{"formula": "β-Y2Si2O7", "sg": "C2/m", "xc": "r2SCAN", "conventional cell volume (22 atoms) [Å³]": 287.0}
{"formula": "γ-GaSe", "sg": "R3m", "xc": "vdW-DF-cx", "conventional cell volume (hexagonal axes, Z = 6) [Å³]": 293.8}
{"formula": "Ba₃Y₂O₆", "sg": "I4/mmm", "xc": "r2SCAN", "conventional cell volume [Å³]": 411.0, "number of formula units Z": 2}
{"formula": "FrPb(CO₃)F", "sg": "P-6m2", "xc": "r2SCAN", "conventional cell volume [Å³]": 129.8, "number of atoms in the cell": 7}
{"formula": "calcium chloride iodide", "sg": "C2/m", "xc": "vdW-DF3-opt1", "conventional cell volume [Å³]": 794.0, "number of atoms in the cell": 24}
{"formula": "WNiP", "sg": "P-62m", "xc": "BEEF-vdW", "conventional cell volume (Z = 3) [Å³]": 112.1}
{"formula": "OsRuP4", "sg": "P2/m", "xc": "OFR2", "conventional cell volume (6 atoms) [Å³]": 87.80}
{"formula": "Co₂PuCl₈", "sg": "P-1", "xc": "r2SCAN+U+rVV10", "conventional cell volume [Å³]": 495.0, "number of formula units Z": 2}